Computed values

With DFT-r2SCAN, we obtain for PtAs [P-3m1] an energy above hull of 54 meV/atom, a cohesive energy of 4.67 eV/atom, a states at Fermi level of 0.36 per eV per atom, an unenhanced Sommerfeld coefficient of 1.68 mJ/(mol K²), a density of 11.56 g/cm³ and a formation energy with spin-orbit coupling of -0.376 eV/atom.

With DFT-r2SCAN, we obtain for SrCa₃Rh [Pm-3m] an energy above hull of 35 meV/atom, a cohesive energy of 2.91 eV/atom, a states at Fermi level of 0.73 per eV per atom, an unenhanced Sommerfeld coefficient of 8.65 mJ/(mol K²) and a density of 2.86 g/cm³.